We ran r2SCAN on caustic potash in P4/nmm and found that its magnetic moment per formula unit is 0.00 μB.
We ran r2SCAN on HgCd3Te2Se2 in C2/m and found that its magnetic moment is 0.00 μB/formula unit.
When FeCr2Se4 in C2/m is calculated with r2SCAN+rVV10, the total spin moment per formula unit is 0.00 μB.
When Mn3Mo3O8 in R3m is calculated with r2SCAN, the magnetic moment is 0.00 μB per formula unit.
We ran r2SCAN on TiNiPt2 in P4/mmm and found that its magnetic moment is 0.00 μB/formula unit.
We ran r2SCAN on SrMgGe in Pnma and found that its magnetic moment per formula unit is 0.00 μB.
We ran r2SCAN on FeNi5 in C2/m and found that its total magnetic moment is 6.47 μB/formula unit.
When Pr23Os7Cd4 in P6_3mc is calculated with r2SCAN (remark: 4f moments left out), the net moment is 0.7 μB/formula unit.
When Cd2ZnO3 in P-3m1 is calculated with HSE06+D3, the total spin moment is 0.00 μB/formula unit.
We ran PBEsol on TiSnO4 in Cmm2 and found that its net moment is 0.00 μB/formula unit.
We ran r2SCAN+rVV10 on SrGa2Te4 in Cccm and found that its total magnetic moment is 0.00 μB/formula unit.
When MgCd in Pm-3m is calculated with r2SCAN+rVV10, the net moment per formula unit is 0.00 μB.
When Ni2PdSe2 in I4/mmm is calculated with r2SCAN (remark: the magnetic order is undecided), the total spin moment per formula unit is 0.00 μB.
We ran r2SCAN+rVV10 on AgZn2GaSe4 in Cm and found that its total magnetic moment per formula unit is 0.00 μB.
We ran r2SCAN+U on Mo3O8 in C2/m and found that its net moment per formula unit is 0.00 μB.
We ran r2SCAN on Pt5CdP in P4/mmm and found that its magnetic moment is 0.00 μB per formula unit.
When NaLi3TiSe4 in P-43m is calculated with HSEsol, the magnetic moment is 0.00 μB per formula unit.
When TiNbAl2 in I4/mmm is calculated with r2SCAN, the net moment per formula unit is 0.00 μB.
When Ba3Al4Si2 in P-62m is calculated with r2SCAN, the total magnetic moment is 0.00 μB/formula unit.
When BC2N in Amm2 is calculated with r2SCAN+rVV10, the magnetic moment is 0.00 μB/formula unit.
When RuMnTe4 in P2/m is calculated with HSE06 (remark: other calculations of this phase find no net moment), the net moment is 2.99 μB/formula unit.
We ran HSE06 on FeRhNi2 in I4/mmm and found that its total magnetization per formula unit is 5.66 μB.
When antiperovskite La3InO in Pm-3m is calculated with r2SCAN (remark: the magnetic order is undecided), the magnetic moment is 0.19 μB per formula unit.
We ran r2SCAN on IrSi in P213 and found that its total magnetic moment is 0.00 μB per formula unit.
We ran HSE06 on Ti2Si2O7 in C2/m (remark: other calculations of this phase find no net moment) and found that its magnetic moment is 2.00 μB/formula unit.
When CaIrRhO6 in P312 is calculated with PBEsol (remark: another spin order may be lower), the magnetic moment per formula unit is 1.95 μB.
When Pt8GaAlGe6 in Pm is calculated with r2SCAN, the total spin moment is 0.00 μB per formula unit.
When MgVO3 in Cmcm is calculated with LDA+U (remark: other calculations of this phase find no net moment), the magnetic moment per formula unit is 1.0 μB.
When CsAgZrTe3 in Cmcm is calculated with r2SCAN+rVV10, the total spin moment is 0.00 μB per formula unit.
We ran r2SCAN on Sc2N in R-3m and found that its total spin moment is 0.00 μB/formula unit.
We ran PBEsol on Li2SrSnS4 in I-42m and found that its total magnetic moment is 0.00 μB per formula unit.
We ran r2SCAN on Cs6HgBiF2 in Fm-3m and found that its total magnetization per formula unit is 0.97 μB.